| crystal | symmetry | functional | remark | result |
|---|---|---|---|---|
| Al5 As1 N3 P1 | Imm2 | r2SCAN | - | cell volume V (Z = 2) 281.4 Å³; volume per atom 14.07 Å³ |
| ordered ZnTe0.25S0.75 | Pmm2 | HSE06+D3 | - | cell volume V 168.6 Å³; number of atoms in the cell 8; volume per atom 21.08 Å³ |
| epsilon-Fe | - | EAM (force field) | - | cell volume V (2 atoms) 23.43 Å³; volume per atom 11.71 Å³ |
| Hf1 S1 Se3 W1 | P3m1 | rev-vdW-DF2 | - | cell volume V 131.0 Å³; number of formula units Z 1; volume per atom 21.84 Å³ |
| TiRuNiAl intermetallic | F-43m | r2SCAN | - | cell volume V 211.6 Å³; number of formula units Z 4 |
| ordered Si1.5Ge0.5C | Cmc21 | GFN1-xTB (tight binding) | doubtful: it relaxed to a cell whose proportions differ from the given one's by over 8% | cell volume V 372.4 Å³; number of atoms in the cell 24 |
| Sb2 Se1 Te2 | Cm | r2SCAN+D3(BJ) | - | cell volume V 620.0 Å³; number of formula units Z 4 |
| As7 Ga8 Sb1 | I-42m | r2SCAN | - | cell volume V 751.7 Å³; number of formula units Z 2; volume per atom 23.49 Å³ |
| NiCuAl2 | R3m | PBE | - | cell volume V (hexagonal axes, 12 atoms) 162.6 Å³ |
| Mn2FeIr intermetallic | Fm-3m | PBEsol | - | cell volume V (16 atoms) 194.3 Å³ |
| Cd3O2Cl2 | P21/c | r2SCAN | - | cell volume V 259.4 Å³; number of formula units Z 2; volume per atom 18.53 Å³ |
| Ag1 Br3 I1 K3 | Cm | optB88-vdW | - | cell volume V (16 atoms) 549.7 Å³ |